Formula	Symmetry	System	Method	Remark	Result
YGe3	Cmcm	(110) surface, ending in Y over Ge	r²SCAN	-	work function Φ 3.1 eV
TiNbCr4	F-43m	-	DFT-LDA	-	electronic density of states near the Fermi level (within about 0.2 eV) 0.686 states/eV per atom
Au4In	Imma	-	r2SCAN+rVV10	-	average volume per atom 18 A^3/atom
tetragonal Zn2GeSiN4	I-4	Ni at the Zn position (NiZn), 2c position, (x, y, z) = (0, 0.5, 0.25)	r2SCAN with HSE06 band edges	-	ZPL energy for electron capture by the +1 charge state 2.86 eV; reorganisation energy λ for electron capture by a centre of charge +1 0.42 eV; average phonon energy for electron capture in charge state +1 75 meV; lower bound on the Huang–Rhys factor S for electron capture in charge state +1 5.6; classical barrier height E_b for radiationless electron capture at defect charge +1 3.57 eV; vertical emission energy for radiative electron capture by the +1 state 2.44 eV
orthorhombic Na2SnS2	Pnma	-	r2SCAN+rVV10	-	average volume per atom 25 A^3/atom
AgLaPt	P4/nmm	-	rVV10	-	average volume per atom 24 A^3/atom
orthorhombic SmHoS2Br2	Pmm2	-	r2SCAN+rVV10	4f levels left out	calculated smallest direct gap 3.09 eV
tetragonal FrCsAt2	P4/mmm	(001)-plane biaxial strain: -0.8%	optB86b-vdW	-	strain energy 0.554 meV per atom; average in-plane stress (σ_xx + σ_yy)/2 (tensile > 0) -0.209 GPa
monoclinic Y2ScZr3N6	C2/m	-	r²SCAN	-	single-crystal elastic constant C11 432 GPa; single-crystal elastic constant C12 111 GPa; single-crystal elastic constant C13 121 GPa; single-crystal elastic constant C22 430 GPa; single-crystal elastic constant C23 122 GPa; single-crystal elastic constant C33 419 GPa
tetragonal YNiRhGa2	P4/nmm	-	r²SCAN	-	single-crystal elastic constant C11 193 GPa; single-crystal elastic constant C12 80.0 GPa; single-crystal elastic constant C13 111 GPa; single-crystal elastic constant C33 171 GPa; single-crystal elastic constant C44 40.6 GPa; single-crystal elastic constant C66 46.3 GPa
WMoSeTe3	-	S substituting for Te (site 1 of 3) in a sheet, 1 in 18	revTPSS	doubtful: it includes the strain energy of another functional's geometry	substitutional energy -1.0 eV
orthorhombic TaNb2Ru3	Pmma	-	r²SCAN	-	K_0 251 GPa
Sc2ZnSnO6	R3	-2% uniaxial strain along [0001]	r²SCAN	-	static ε_r 16
hexagonal LaAu2Zn3	P6/mmm	-	r²SCAN	-	mean Bader atomic volume of lanthanum 22.4 Å3; mean Bader atomic volume of gold 22.2 Å3; mean Bader atomic volume of zinc 16.0 Å3
Ba2CuGa2	C2/m	-	r²SCAN	-	Ga 4p orbital occupancy per atom 2.8; DOS-weighted average of E − E_F over occupied Ga 4p states -1.69 eV
Cs2CuMoS4	Fddd	-	HSE	-	calculated electronic band gap 1.1 eV